{"compound": "La3MoS6", "space_group": "No. 11", "method": "r²SCAN+rVV10", "volume of the conventional unit cell (20 atoms) [Å³]": 452.4}
{"compound": "In2Mg3Se6", "space_group": "No. 166", "method": "r²SCAN+rVV10", "cell volume (hexagonal axes) [Å³]": 810.5, "number of formula units Z": 3}
{"compound": "O8Si3Ti", "space_group": "No. 81", "method": "DFT (PBEsol)", "unit cell volume (12 atoms) [Å³]": 208.8}
{"compound": "Sn4Si5Ge", "space_group": "Imm2", "method": "SevenNet-l3i5 (machine-learned potential)", "volume of the unit cell [Å³]": 525.1, "number of formula units Z": 2}
{"compound": "Hf2N2S", "space_group": "No. 164", "method": "r²SCAN+rVV10", "unit cell volume [Å³]": 70.60, "number of formula units Z": 1}
{"compound": "Al3In2Zn", "space_group": "No. 123", "method": "rMS-RPBEl", "cell volume V [Å³]": 117.0, "number of formula units Z": 1}
{"compound": "Be3S2Se", "space_group": "No. 12", "method": "HSE06+D3", "volume of the conventional unit cell (Z = 4) [Å³]": 401.2}
{"compound": "KMn2O4", "space_group": "P21/m", "method": "r2SCAN meta-GGA", "unit cell volume (14 atoms) [Å³]": 186.6}
{"compound": "AlO6Pb2Ta", "space_group": "No. 225", "method": "WC", "cell volume V (40 atoms) [Å³]": 481.3, "volume per atom [Å³]": 12.03}
{"compound": "discandium carbide", "space_group": "No. 227", "method": "MS-PBEl", "unit cell volume (Z = 16) [Å³]": 865.2}
{"compound": "AsCuGa2Te2", "space_group": "No. 119", "method": "r2SCAN meta-GGA", "volume of the conventional unit cell (12 atoms) [Å³]": 308.8}
{"compound": "Cl4CsNa2Rb", "space_group": "No. 10", "method": "r²SCAN+rVV10", "unit-cell volume [Å³]": 231.9, "number of atoms in the cell": 8, "volume per atom [Å³]": 28.99}